Simulation summary

Calculations on a sheet of Ga2Te5 with HSE06 hybrid DFT yield a conduction band minimum below the vacuum level of 3.85 eV.
With r2SCAN meta-GGA, we obtain for Al2USi (space group P4/mmm) a lightness (L*) of 80, an a* coordinate in CIELAB color space of -1, a CIE b* of 4 and a CIE 1976 a,b chroma of 4.
Calculations on HfRb2F6 (space group Fm-3m) with mBEEF yield a ΔHf of -3.67 eV per atom.
Calculations on SnLa (space group Pm-3m) with PBEsol+U yield a cell volume per atom of 29.7 Å³ per atom.
With r2SCAN meta-GGA, we obtain for Ruddlesden–Popper Ta2SrLi2O7 (space group Cmcm) (absolute temperature 300 K) a frequency ω at which the normalized cumulative κL of 100 nm grains reaches 50% of 89 1/cm and a frequency ω at which the normalized cumulative κL of 100 nm grains reaches 90% of 348 1/cm.
With DFT (PBEsol), we obtain for anti-CdI2-type Ta2C (+1.5% (11-20) biaxial strain) (remark: doubtful) a Fermi velocity averaged over the Fermi surface of 3.855 10⁵ m/s.
With r2SCAN meta-GGA, we obtain for V4TiHf (space group F-43m) a σ_abs/V for a small spherical nanoparticle in water at λ = 400–700 nm of 11 μm²/μm³ and a σ_abs/V for a small spherical nanoparticle in water at λ = 700–1350 nm of 3.9 μm²/μm³.
Experiment gives AlHf (Cmcm) a density of 9.042 g/cm³ (X-ray). Calculations on AlHf (space group P4/mmm) with r2SCAN meta-GGA yield a density ρ of 9.17 g/cm^3, an energy above the convex hull of competing phases of 84 meV atom⁻¹, a cohesive energy per atom of 5.37 eV per atom and a density of states at the Fermi energy of 0.65 per eV per atom.
Calculations on La4BiSe2S (space group Imma) with r²SCAN+rVV10 yield a cell volume per atom of 29.5 Å³ per atom.
Calculations on RbTlNpF6 (space group P-31c) with r2SCAN meta-GGA yield an energy above the ground-state hull of 60 meV atom⁻¹, a cohesive energy per atom of 4.69 eV per atom, a density ρ of 5.63 g/cm^3 and a heat of formation with spin-orbit effects included of -3.286 eV per atom.
Calculations on NbGe2 (space group I4/mmm) with r2SCAN meta-GGA yield a Bader volume averaged over Nb sites of 14.7 Å³ and a Bader volume averaged over Ge sites of 17.1 Å³.
Calculations on RuMgSi4 (space group I4/mcm) with r2SCAN meta-GGA yield a resistivity × MFP, worst axis of 115 ×10⁻¹⁶ Ω m².
Calculations on NiVSi3 (space group Cmmm) with r2SCAN meta-GGA yield a DOS within ~0.2 eV of EF of 0.387 states/eV per atom, a spin polarisation of the electronic states near the Fermi level of 34.66 % and a maximum spin magnetic moment on a single atom of 2.037 Bohr magnetons.
Calculations on Ba5O13P3 (space group P63/m) with r2SCAN meta-GGA yield a conduction-band effective mass of 25.00 m₀.
With r2SCAN meta-GGA, we obtain for Ir4ScLa (space group F-43m) an interband imaginary permittivity ε″ at 3 eV of 11 and an interband imaginary permittivity ε″ at 5 eV of 8.0.
Calculations on C8H28Cu2N12O6S6 (space group P-1) with r²SCAN+rVV10 yield an occupation n_3d per Cu atom of 9.8, an occupied Cu 3d band center relative to the valence band maximum of -1.44 eV, an occupation n_2p per C atom of 1.8, an occupied C 2p band center relative to the valence band maximum of -7.26 eV, an occupation n_2p per O atom of 4.8 and an occupied O 2p band center relative to the valence band maximum of -5.20 eV.